Calculated properties

## actinium telluride (Ac2Te3) (No. 62)
r²SCAN+rVV10 results
volume of the unit cell (20 atoms): 749.6 Å³
volume per atom: 37.48 Å³

## barium strontium oxide (BaSr3O3) (No. 160)
HSE06 results
volume of the unit cell (hexagonal axes): 578.7 Å³
number of atoms in the cell: 21

## barium strontium tantalum oxide (Ba3SrTa2O9) (No. 164)
LDA results
volume of the unit cell (15 atoms): 223.4 Å³

## calcium zinc germanide (Ca5Zn4Ge) (No. 123)
PET-OMat-S (machine-learned potential) results
volume of the unit cell: 249.0 Å³
number of atoms in the cell: 10
volume per atom: 24.90 Å³

## TcTlCsFCl5 (No. 44)
r²SCAN results
volume of the unit cell: 491.8 Å³
number of formula units Z: 2

## beryllium magnesium mercury telluride (BeMg3Hg3Te7) (No. 160)
LDA results
volume of the unit cell (hexagonal axes, Z = 3): 1321 Å³

## MgHg3S4 (I-42m)
r²SCAN results
volume of the unit cell (16 atoms): 401.9 Å³

## hafnium antimonide (Hf3Sb) (No. 223)
OFR2 results
volume of the unit cell (Z = 2): 167.3 Å³
volume per atom: 20.91 Å³

## CsCmGeS4 (No. 19)
r²SCAN+rVV10 results
volume of the unit cell (28 atoms): 775.3 Å³
volume per atom: 27.69 Å³

## sodium zinc aluminum selenide (NaZn2AlSe4) (No. 121)
PET-OMat-S (machine-learned potential) results
volume of the unit cell: 406.4 Å³
number of formula units Z: 2
volume per atom: 25.40 Å³

## CaPd2Ga (Pnma)
r²SCAN results
volume of the unit cell: 296.2 Å³
number of formula units Z: 4

## InSbS2 (No. 166)
PBEsol results
volume of the unit cell (hexagonal axes, Z = 3): 283.6 Å³

## gallium aluminum nitride (GaAlN2) (No. 156)
rev-vdW-DF2 results
volume of the unit cell: 44.40 Å³
number of formula units Z: 1

## Ca4PBiO (No. 107)
PBE results
volume of the unit cell: 346.8 Å³
number of formula units Z: 2

## CsTa3Mo6Si18N36 (P-6m2)
r²SCAN results
volume of the unit cell: 860.2 Å³
number of formula units Z: 1
volume per atom: 13.44 Å³

## rock-salt CaTe (Fm-3m)
PBEsol results
volume of the unit cell (8 atoms): 250.0 Å³

## lithium yttrium carbide (LiY9C6) (No. 162)
r²SCAN results
volume of the unit cell: 346.7 Å³
number of formula units Z: 1

## anhydrite II (calcium sulfate)
PBEsol results
volume of the unit cell: 302.8 Å³
number of atoms in the cell: 24

## Mg4S3Br2 (No. 164)
r²SCAN+rVV10 results
volume of the unit cell: 182.4 Å³
number of formula units Z: 1
volume per atom: 20.27 Å³

## Lu-Zn-Ga compound LuZnGa2 (No. 123)
PBEsol results
volume of the unit cell (4 atoms): 68.96 Å³

## PtPd4Bi (C2/m)
PET-MAD-S 1.6 (machine-learned potential) results
volume of the unit cell: 198.4 Å³
number of formula units Z: 2
volume per atom: 16.53 Å³

## tetragonal zircon bismuth vanadate
PBEsol results
volume of the unit cell (Z = 4): 342.0 Å³

## potassium cadmium arsenide (KCd4As3) (No. 166)
r²SCAN+rVV10 results
volume of the unit cell (hexagonal axes, Z = 3): 620.2 Å³
volume per atom: 25.84 Å³

## Hf-Co compound Hf2Co17 (No. 166)
r²SCAN results
volume of the unit cell (hexagonal axes, Z = 3): 680.0 Å³

## PbSnTeSe (R3m)
r²SCAN+rVV10 results
volume of the unit cell (hexagonal axes, 12 atoms): 365.2 Å³

## cesium tin lead bromide (Cs4Sn3PbBr12) (No. 229)
PBEsol results
volume of the unit cell: 1553 Å³
number of formula units Z: 2
volume per atom: 38.81 Å³

## CsRbBF5 (No. 156)
PBEsol results
volume of the unit cell: 148.2 Å³
number of formula units Z: 1

## cubic perovskite sodium niobate
SevenNet-0 (machine-learned potential) results
volume of the unit cell (5 atoms): 64.42 Å³

## Sr2CoPO6 (Fm-3m)
PBEsol results
volume of the unit cell (Z = 4): 418.1 Å³

## HfIrAs (P63mc)
r²SCAN results
volume of the unit cell: 105.1 Å³
number of formula units Z: 2

## WCl3Br (C2/m)
vdW-DF-C09 results
volume of the unit cell (Z = 4): 462.1 Å³
volume per atom: 23.11 Å³

## VCu3Se2Te2 (No. 160)
r²SCAN results
volume of the unit cell (hexagonal axes, Z = 6): 1139 Å³